formula; symmetry; functional; result
Ti3Zn2Sn; P4/mmm; optB88-vdW; unit cell volume (Z = 1) 100.6 Å³
K3BaNb2As4; Cm; r2SCAN; "unit cell volume 631.6 Å³; number of atoms in the cell 20"
TaAs; Fm-3m; SOGGA11; unit cell volume (Z = 4) 149.3 Å³
Co4PtAl3; P4mm; PET-OMat-S (machine-learned potential); unit cell volume (Z = 1) 101.7 Å³
Gd7Cu16ZnO32; P1; r2SCAN+U; "unit cell volume 618.2 Å³; number of atoms in the cell 56"
InB2N2P; P3m1; r2SCAN; unit cell volume (Z = 1) 66.71 Å³
ordered Mg0.5Cd0.5O; Pmmn; r2SCAN; unit cell volume (8 atoms) 90.45 Å³
Lu2ZnGe2; Immm; optPBE-vdW; unit cell volume (Z = 2) 204.8 Å³
YNiPdIn; F-43m; r2SCAN; "unit cell volume (16 atoms) 290.1 Å³; volume per atom 18.13 Å³"
BiCr2O5; P21/c; r2SCAN; "unit cell volume 375.7 Å³; number of formula units Z 4; volume per atom 11.74 Å³"
IrRh; R-3m; HSE06; "unit cell volume (hexagonal axes) 82.33 Å³; number of atoms in the cell 6; volume per atom 13.72 Å³"
ordered Ta0.1Nb0.9; P4/mmm; r2SCAN; "unit cell volume 179.9 Å³; number of atoms in the cell 10"